GGA-PBEsol predicts that B1 ThC has a phonon-limited resistivity at 300 K along the best direction of 34.20 μΩ cm, a ratio of the highest to the lowest resistivity by direction of 1.00, a phonon-limited resistivity at 77 K by Ziman's formula of 2.75 μΩ cm, a rise of the phonon-limited resistivity with temperature at 300 K of 0.41 % per K, a Drude lifetime of the electrons at 300 K of 8.2 fs and a plasma energy in PBEsol of 4.17 eV.

r²SCAN predicts that MgIn2 (space group P-3m1) has a phonon-limited resistivity at 300 K along the best direction of 10.92 μΩ cm, a ratio of the highest to the lowest resistivity by direction of 1.02, a phonon-limited resistivity at 77 K by Ziman's formula in r2SCAN of 2.47 μΩ cm, a rise of the phonon-limited resistivity with temperature at 300 K in r2SCAN of 0.341 % per K, a Drude lifetime of the electrons at 300 K in r2SCAN of 5.9 fs and a plasma energy in r2SCAN of 8.71 eV.

r²SCAN predicts that ThCr2Si2-type Ru2BaAs2 has a phonon-limited resistivity at 300 K along the best direction of 24.85 μΩ cm, a ratio of the highest to the lowest resistivity by direction of 1.62, a phonon-limited resistivity at 77 K by Ziman's formula in r2SCAN of 4.88 μΩ cm, a rise of the phonon-limited resistivity with temperature at 300 K in r2SCAN of 0.36 % per K, a Drude lifetime of the electrons at 300 K in r2SCAN of 19.3 fs and a plasma energy in r2SCAN of 2.98 eV.

GGA-PBEsol gives NaPtH2 (space group P4/mmm) a phonon-limited resistivity at 300 K along the best direction of 2.59 μΩ cm, a ratio of the highest to the lowest resistivity by direction of 6.53, a phonon-limited resistivity at 77 K by Ziman's formula of 0.53 μΩ cm, a rise of the phonon-limited resistivity with temperature at 300 K of 0.51 % per K, a Drude lifetime of the electrons at 300 K of 29.3 fs and a plasma energy in PBEsol of 6.80 eV.